{"formula": "Pt8Au", "sg": "I4/mmm", "case": "neutral N interstitial, 27-atom cell", "xc": "PBEsol", "density of states within about 0.4 eV of the Fermi level [states/eV per atom]": 1.248}
{"formula": "Nb2CoGe", "sg": "P21/m", "xc": "r2SCAN", "elastic constant (C46) [GPa]": 19.9}
{"formula": "HfAu2Al", "sg": "Fm-3m", "case": "Zn substituting for Au, 1 in 16", "xc": "PBEsol", "density of states within about 0.4 eV of the Fermi level [states/eV per atom]": 0.319}
{"formula": "CaAgTaS4", "sg": "Cmcm", "case": "T = 300 K", "xc": "r2SCAN+rVV10", "frequency below which heat is carried (50%) [cm-1]": 35, "frequency below which heat is carried (90%) [cm-1]": 155}